Computed values

monoclinic NbAg4 (space group C2/m) (on the lattice of VAg4) was studied in BLYP, where its density of electronic states g(E) within roughly 0.4 eV on either side of the Fermi level equals 0.826 states/eV per atom.